crystal, space group, case, theory, remark, result
Na2CdPuS4, P2/m, -, r2SCAN, -, energy above hull 34 meV/atom; cohesive energy 3.73 eV/atom; density 4.96 g/cm³; formation energy with spin-orbit coupling -1.446 eV/atom
La2Pd4AlGe3, P-4m2, -, r2SCAN, -, formation energy -0.91 eV/atom
VSbF5, C2/c, -, r²SCAN+U, -, elastic constant (C44) 17.4 GPa; elastic constant (C55) 40.3 GPa; elastic constant (C66) 2.3 GPa; elastic constant (C15) 31.0 GPa; elastic constant (C25) -11.0 GPa; elastic constant (C35) -10.4 GPa
Al(111) on BaF2(110) (fluorite structure), -, -, r²SCAN+rVV10, this method failed a lab check: a work of adhesion's change between two substrates, work of separation 0.45 J/m²; work of adhesion (at most twice the metal's surface energy) 0.45 J/m²; contact angle 124 degrees
Ag3CuS2, I41/a, +1.6% biaxial strain in the (001) plane, PBEsol, doubtful, hole mass (harmonic mean over directions) 0.588 m_e
Al2S2ICl, Cm, -, HSE06, -, theoretical band gap 2.77 eV
Hg2GeSiAs4, I-4, "Co_Ge, Δμ at the growth limit of lowest defect ΔHf", r²SCAN+rVV10 with HSE06 band edges, further charges may be stable, formation energy with Fermi level in mid gap 1.92 eV
Y2Ni3RuGe4, P-4m2, -, r2SCAN, -, "electrons per atom (filled shells, Ge 4s) 1.4; band centre from the Fermi level (filled shells, Ge 4s) -9.35 eV; electrons per atom (filled shells, Ge 4p) 3.0; band centre from the Fermi level (filled shells, Ge 4p) -3.71 eV"
SrIrGa3, I4mm, -, r2SCAN, -, absorption of a small sphere in water (400 to 700 nm) 26 μm²/μm³; absorption of a small sphere in water (700 to 1350 nm) 3.6 μm²/μm³
Sr2Zn5Ga3, P-4m2, -, r2SCAN, -, absorption of a small sphere in water (400 to 700 nm) 17 μm²/μm³; absorption of a small sphere in water (700 to 1350 nm) 5.5 μm²/μm³
ABW-type RbAlSiO4, -, "Mn_Al, Δμ at the growth limit of lowest defect ΔHf", r²SCAN with HSE06 band edges, -, formation energy with Fermi level at valence band top (charge +2) -1.98 eV; formation energy with Fermi level at valence band top (charge -1) 4.38 eV
Cu4TiSe4, I-42m, -, r2SCAN, -, lowest optical phonon at the zone centre (negative if imaginary) 68.32 cm⁻¹; lattice thermal conductivity across the c axis at 300 K 3.442 W/(m K)
B19 TiPt, Pmma, shear strain of +3.38% between the [100] and [010] directions, MEAM (force field), -, lowest optical phonon at the zone centre (negative if imaginary) 96.44 cm⁻¹
CoRu3Sn8, P422, -, BEEF-vdW, -, formation energy -0.08 eV/atom
SrPb3Se4, I4/mmm, -, r²SCAN+rVV10 shifted to the HSE06 gap, -, theoretical onset above band gap 0.19 eV; onset of direct absorption at 10 per μm 2.01 eV; direct absorption at 589 nm 14 per μm; efficiency of an ideal solar cell 0.5 μm thick by direct absorption 27.5 %
CaCd2O3, Cmmm, -, HSE06, -, volume 15.2 Å³/atom
β-Ga2O3(100) covered by CuAl, -, -, r2SCAN, -, interface energy -2.13 J/m²
HfGaAl, P4/nmm, "(100) surface, 3.8 Å film", PET-MAD-S 1.6 (machine-learned potential), -, surface energy 1.71 J/m2
Cu2CdGeTe2.5Se1.5, I-42m, chemically disordered alloy, HSE06, -, theoretical band gap 0.72 eV
Zn3CoSe4, Pmc21, -, HSE06, -, theoretical band gap 2.78 eV
HoRhIn5, P4/mmm, -, r2SCAN, -, phonon energy below which half of the resistivity at 77 K lies 10 meV
BaHCl, P4/nmm, -, r²SCAN+rVV10, -, shear modulus 20 GPa; Young's modulus 51 GPa
Hf2Zr2S7Te, Cm, -, rev-vdW-DF2, -, density of states within about 0.4 eV of the Fermi level 0.176 states/eV per atom
GaNb3O9, Pmc21, electrons, r²SCAN + spin-orbit coupling, -, Seebeck coefficient at 900 K (doping 1e+18 per cm³) -752 μV/K; Seebeck coefficient at 900 K (doping 1e+19 per cm³) -554 μV/K; Seebeck coefficient at 900 K (doping 1e+20 per cm³) -356 μV/K; Seebeck coefficient at 900 K (doping 1e+21 per cm³) -161 μV/K